Computed values

ilmenite-type TlSbO3, electron transport by r²SCAN+SOC => thermoelectric power at 600 K and a carrier density of 1e+18 cm⁻³ -705 μV/K, thermoelectric power at 600 K and a carrier density of 1e+19 cm⁻³ -507 μV/K, thermoelectric power at 600 K and a carrier density of 1e+20 cm⁻³ -308 μV/K, thermoelectric power at 600 K and a carrier density of 1e+21 cm⁻³ -118 μV/K